Calculated properties

formula	space group	theory	remark	result
TlErP₂Se₆	P2₁	r2SCAN+rVV10 shifted to the HSE06 gap	4f levels left out	calculated optical absorption onset relative to E_g 0.37 eV; E_onset (direct absorption, α = 10/μm) 2.90 eV; direct absorption coefficient at 589 nm 0.00 per μm; ideal solar conversion efficiency of a 0.5 micron thick PV cell without phonon-assisted absorption 11.6 %
Sr₂Pt₄AgSn₃	P4̄m2	DFT (r2SCAN)	-	n(Pt 5d) per atom summed over filled states 9.2; platinum 5d band centre (filled states only, Fermi level at zero) -3.20 eV; n(Ag 4d) per atom summed over filled states 9.8; silver 4d band centre (filled states only, Fermi level at zero) -4.65 eV; n(Sn 5s) per atom summed over filled states 1.5; tin 5s band centre (filled states only, Fermi level at zero) -7.82 eV
ScMgAg	I4mm	DFT (r2SCAN)	-	real permittivity ε′ at 633 nm -1.3; imaginary permittivity ε″ at 633 nm 10
Cu₂CdSiSe₃S	Cm	DFT (r2SCAN)	-	C44 36.6 GPa; C55 37.5 GPa; C66 17.3 GPa; C15 -0.7 GPa; C25 0.0 GPa; C35 -1.0 GPa